Calculated properties

HSEsol predicts that cubic S$_{2}$Ti (Fd$\bar{3}$m, No. 227) has a cell volume V (48 atoms) of 901.5 Å³. vdW-DF2 gives triclinic AgCuO$_{10}$Se$_{4}$ (P$\bar{1}$, No. 2) a unit cell volume of 260.4 Å³ and a number of formula units Z of 1.